First-principles data

At the HSE06 + SOC level, In0.0625Al0.9375N/Al0.5Ga0.5N on GaN(0001) (remark: this method failed a lab check: barrier for holes) shows a hole barrier from the first layer into the second of -0.207 eV.

According to a dielectric-dependent hybrid + SOC, LaGaO3/SrGeO3 on SrGeO3(001) has a hole barrier from the first layer into the second of 0.157 eV, a theoretical first layer's gap of 5.434 eV and a theoretical second layer's gap of 2.571 eV.

According to HSE06 + SOC, an In0.4375Al0.4375Ga0.125As/AlP1−xSbx (x = 0.5) heterostructure, strained to InP (001) has a hole barrier from the first layer into the second of -0.097 eV, a theoretical first layer's gap of 1.293 eV and a theoretical second layer's gap of 1.387 eV.

According to HSE06 + SOC, a ZnSe/Ge heterostructure, strained to Ge (110) has a hole barrier from the first layer into the second of -1.555 eV, a theoretical first layer's gap of 2.319 eV and a theoretical second layer's gap of 0.716 eV. Measurements on the interface of Ge with ZnSe find a valence band offset of 1.4 eV (in size, no intralayer).

According to a dielectric-dependent hybrid + SOC, a SrxPb1−xZrO3 (x = 0.5)/Sr0.5Ca0.5Zr0.75Sn0.25O3 heterostructure, strained to Sr0.5Ca0.5Zr0.75Sn0.25O3 (001) has a hole barrier from the first layer into the second of 1.464 eV, a theoretical first layer's gap of 4.151 eV and a theoretical second layer's gap of 6.423 eV.

At the a dielectric-dependent hybrid + SOC level, a PbZrO3/SrHfxSn1−xO3 (x = 0.5) heterostructure, strained to SrZrO3 (001) shows a hole barrier from the first layer into the second of 1.429 eV, a theoretical first layer's gap of 3.606 eV and a theoretical second layer's gap of 6.576 eV.

At the a dielectric-dependent hybrid + SOC level, an AgSbO3/BiAlxSc1−xO3 (x = 0.25) heterostructure, strained to AgSbO3 (001) shows a hole barrier from the first layer into the second of -0.168 eV, a theoretical first layer's gap of 1.001 eV and a theoretical second layer's gap of 3.415 eV.

At the HSE06 + SOC level, an AlxGa1−xAs (x = 0.4375)/Hg0.4375Mg0.5625S0.5625Se0.4375 heterostructure, strained to In0.6875Al0.3125P (110) shows a hole barrier from the first layer into the second of 1.01 eV, a theoretical first layer's gap of 1.59 eV and a theoretical second layer's gap of 1.89 eV.